BaAuSF (space group P4/nmm, tetragonal) by PET-OMAD-S (machine-learned potential) → lowest q = 0 optical phonon frequency ν_opt (minus sign if imaginary) -100.5 cm-1